DFT results

* YRuAl4 (Pmma), 99Ru Mössbauer spectrum: r²SCAN Ru isomer shift relative to Ru metal -0.20 mm/s, nuclear quadrupole coupling constant of ruthenium -0.19 mm/s, principal component of the electric field gradient at the ruthenium site -2.45 ×10²¹ V/m², Ru quadrupolar asymmetry parameter η<sub>Q</sub> 0.15
* TaNbCrRu (F-43m), recoil-free γ-ray resonance absorption by ruthenium-99: r²SCAN Ru isomer shift relative to Ru metal 0.18 mm/s, nuclear quadrupole coupling constant of ruthenium 0.00 mm/s